NbK$_{3}$O$_{8}$ (I-42m) by MACE-MPA-0 (machine-learned potential) => unit cell volume 391.0 Å³, number of formula units Z 2, volume per atom 16.29 Å³
ordered In$_{3}$SbSe$_{1.5}$S$_{0.5}$ (Amm2) by DFT (r2SCAN) => unit cell volume (24 atoms) 619.5 Å³
SO$_{2}$ (P1) by r2SCAN+D3(BJ) (remark: doubtful: two programs disagree under rVV10) => unit cell volume (6 atoms) 107.4 Å³
TiLa$_{3}$O$_{6}$ (P3m1) by DFT (PBE) => unit cell volume 149.9 Å³, number of atoms in the cell 10, volume per atom 14.99 Å³
Ni$_{3}$CoGe$_{4}$ (R3) by MACE-MPA-0 (machine-learned potential) => unit cell volume (hexagonal axes) 306.1 Å³, number of atoms in the cell 24, volume per atom 12.75 Å³
TlCu2O2 (Imma) by HSE06+D3 => unit cell volume 290.0 Å³, number of formula units Z 4, volume per atom 14.50 Å³
paramelaconite (Cu$_{4}$O$_{3}$) by DFT-LDA => unit cell volume 315.8 Å³, number of formula units Z 4, volume per atom 11.28 Å³
CuP$_{2}$ (P2$_{1}$/c) by rev-vdW-DF2 => unit cell volume 193.8 Å³, number of formula units Z 4